When Zr₅Fe₄Co (P4/mmm) is calculated with r2SCAN (remark: other calculations of this phase find no net moment), the magnetic moment per formula unit is 3.59 μB.
When ZrMn₃Ni₁₂ (P4/mmm) is calculated with r2SCAN, the net magnetisation per formula unit is 16.34 μ_B.